Calculated properties

r2SCAN meta-GGA run on rhombohedral KZr2V3O12 [R-3c, no. 167] finished: total spin moment = 0.00 μB/formula unit